DFT results

| Compound | Symmetry | Method | Result |
|---|---|---|---|
| Cs2LiMn(CN)6 | Fm-3m | r²SCAN | NN C–N separation 1.16 Å; NN Mn–C separation 1.96 Å; NN Li–N separation 2.19 Å; NN Cs–N separation 3.79 Å |
| Cs3Hg2SnBr9 | P-3m1 | r²SCAN+rVV10 | NN Hg–Br separation 2.77 Å; NN Sn–Br separation 2.82 Å; NN Cs–Br separation 3.92 Å |
| intermetallic Pt2Cu2Au3 | P-1 | r²SCAN | NN Cu–Au separation 2.70 Å; NN Pt–Cu separation 2.73 Å; shortest Au–Au distance 2.74 Å |
| Ca3Pt7Cu2 | R-3m | r²SCAN | NN Pt–Cu separation 2.57 Å; shortest Pt–Pt distance 2.67 Å; NN Ca–Pt separation 3.10 Å; NN Ca–Cu separation 3.11 Å |